Simulation summary

| Crystal | Symmetry | Method | Unit cell volume [Å³] | Number of atoms in the cell |
|---|---|---|---|---|
| Nb6PtPd | P4/mmm | PET-OMAD-S (machine-learned potential) | 134.4 | 8 |